First-principles data

a-Si0.82Ta0.13Mg0.05O1.03N0.66 | DFT (r2SCAN) (remark: a learned potential made the glass) | formation energy per atom (ΔE_f): -2.076 eV/atom